Compound; Symmetry; Theory; Result
TiTlCs2Br6; P-1; r²SCAN+U+rVV10; "cell volume V 363.8 Å³; number of formula units Z 1; volume per atom 36.38 Å³"
Zr2CH; R-3m; DFT (PBEsol); cell volume V (hexagonal axes, 12 atoms) 148.8 Å³